r2SCAN+rVV10 predicts that AgCuGeHgSe₄ [I-4] has a cell volume of 390.4 Å³ and a number of formula units Z of 2.
DFT (PBEsol) gives LaNaO₆Zr₂ [Pmn2₁] a cell volume of 265.9 Å³, a number of atoms in the cell of 20 and a volume per atom of 13.30 Å³.